First-principles data

Formula & Space group & Method & Result \\
\hline
orthorhombic InS & Pnnm & r²SCAN & hole mass in the heaviest direction 1.21 mₑ; holes' distance to the next band at their edge 0.85 eV; electrons' least distance to the next band, among the states near their edge 0.48 eV; holes' least distance to the next band, among the states near their edge 0.51 eV; distance from the electrons' edge to the other spin's 0.00 eV; distance from the holes' edge to the other spin's 0.00 eV \\
glaserite-type Tl$_2$MoO$_4$ & - & r²SCAN & hole mass in the heaviest direction 2.70 mₑ; holes' distance to the next band at their edge 0.77 eV; electrons' least distance to the next band, among the states near their edge 0.14 eV; holes' least distance to the next band, among the states near their edge 0.44 eV; distance from the electrons' edge to the other spin's 0.00 eV; distance from the holes' edge to the other spin's 0.00 eV \\
tetragonal CsSn$_2$I$_4$Br & I4/mcm & r²SCAN+rVV10 & hole mass in the heaviest direction 3.75 mₑ; holes' distance to the next band at their edge 0.17 eV; electrons' least distance to the next band, among the states near their edge 0.30 eV; holes' least distance to the next band, among the states near their edge 0.00 eV \\
trigonal Mg$_2$P$_2$Se$_6$ & P$\bar{3}$1m & r²SCAN+rVV10 & hole mass in the heaviest direction 2.35 mₑ; holes' distance to the next band at their edge 0.66 eV; electrons' least distance to the next band, among the states near their edge 0.04 eV; holes' least distance to the next band, among the states near their edge 0.44 eV \\
Na2ZnSnS4 & I-4 & r²SCAN & hole mass in the heaviest direction 1.41 mₑ; holes' distance to the next band at their edge 0.40 eV; least vertical distance from the electrons' band to the next, near its edge 1.55 eV; holes' least distance to the next band, among the states near their edge 0.32 eV; distance from the electrons' edge to the other spin's 0.00 eV; distance from the holes' edge to the other spin's 0.00 eV \\
BaCaSn & Pnma & r²SCAN+rVV10 & hole mass in the heaviest direction 3.92 mₑ; holes' distance to the next band at their edge 0.17 eV; electrons' least distance to the next band, among the states near their edge 0.52 eV; holes' least distance to the next band, among the states near their edge 0.00 eV; mean mass of the heavier carrier 0.82 mₑ; contrast between the electrons' and the holes' directions 10.2 \\
hexagonal SrAgP & P6$_3$/mmc & r²SCAN & hole mass in the heaviest direction 0.94 mₑ; holes' distance to the next band at their edge 0.00 eV; electrons' least distance to the next band, among the states near their edge 0.01 eV; holes' least distance to the next band, among the states near their edge 0.00 eV \\
orthorhombic NaSrSb & Pnma & r²SCAN+rVV10 & hole mass in the heaviest direction 1.43 mₑ; holes' distance to the next band at their edge 0.01 eV; electrons' least distance to the next band, among the states near their edge 0.00 eV; holes' least distance to the next band, among the states near their edge 0.00 eV; mean mass of the heavier carrier 0.67 mₑ \\